Calculated properties

At the PBE level, cubic antiperovskite Mg3SbN shows a calculated density of 4.13 g cm⁻³, an E_hull (compound itself excluded from the hull) of -50 meV per atom and an atomisation energy per atom of 3.10 eV atom⁻¹.
At the r2SCAN+rVV10 level, NaLiTeO4 (P2/c) shows a calculated density of 4.38 g cm⁻³, an E_hull (compound itself excluded from the hull) of 41 meV per atom and an atomisation energy per atom of 4.00 eV atom⁻¹.